{"formula": "Cu2BiSbS4", "sg": "Pmn2_1", "xc": "r2SCAN+rVV10 for the defects, against the other code's G0W0 band edges", "Fermi-level limit for hole doping measured upward from the one-shot GW valence band top [eV]": -0.23, "n-type pinning energy below the G0W0 conduction band minimum [eV]": 0.34}